Within PBE, AlBiO₂Te [I4mm] is found to have a unit cell volume of 198.2 Å³, a number of atoms in the cell of 10 and a volume per atom of 19.82 Å³.
Within SevenNet-0 (machine-learned potential), Ba3Sr2CaO6 [P-62m] is found to have a cell volume V (12 atoms) of 228.7 Å³.
ZrNbBSi [R3m] was studied in PBE, where its conventional cell volume (hexagonal axes, 12 atoms) equals 188.4 Å³.
Within PET-OMat-S (machine-learned potential), Ga₄TiO₈ [C2/m] is found to have a unit-cell volume of 302.2 Å³ and a number of atoms in the cell of 26.
gallium phosphide (GaP) was studied in PBEsol, where its unit cell volume (Z = 4) equals 160.7 Å³.
Within SevenNet-0 (machine-learned potential), Rb2HfF4Cl2 [C2/m] is found to have a unit cell volume (Z = 2) of 420.5 Å³.
Li₂FeCrO₄ [C2/m] was studied in r²SCAN+U, where its cell volume (Z = 2) equals 142.9 Å³.
WMoTe₄ [P2₁/m] was studied in PBE+D3(BJ), where its cell volume equals 293.6 Å³ and its number of atoms in the cell equals 12.
In₂SiO [I-42d] was studied in PBEsol, where its conventional cell volume equals 336.6 Å³, its number of formula units Z equals 4 and its volume per atom equals 21.04 Å³.
Within PBEsol, Sr₄HfZrTi₂O₁₂ [Pmm2] is found to have a unit-cell volume of 261.4 Å³ and a number of formula units Z of 1.
Within EAM (force field), TaWFe₄ [P-3m1] is found to have a unit cell volume (Z = 2) of 155.0 Å³ and a volume per atom of 12.92 Å³.
BaNiCl6 [R-3m] was studied in PET-OMAD-S (machine-learned potential), where its volume of the conventional unit cell (hexagonal axes) equals 558.5 Å³ and its number of formula units Z equals 3.